DFT results

Crystal & Space group & Theory & Elastic constant C$_{33}$ [GPa] & Elastic constant C$_{44}$ [GPa] & ν (Hill average) & Polycrystalline longitudinal sound velocity [km/s] & v$_{t}$ (polycrystal) [km/s] & Debye temperature (elastic) [K] \\
\hline
WCu2Zn & P4/mmm & PBEsol & 215.1 & 127.5 & 0.318 & 4.900 & 2.534 & 360.4 \\